crystal	symmetry	case	theory	energy of carbon adsorption with the revised Perdew–Burke–Ernzerhof (RPBE) functional [eV]
B4CoRe	Pmma, no. 51	(001) surface	RPBE	1.20